YTi$_2$Ga$_4$ in I4/mmm, No. 139 by DFT (r2SCAN) => largest sphere-integrated spin magnetic moment 0.76 μ_B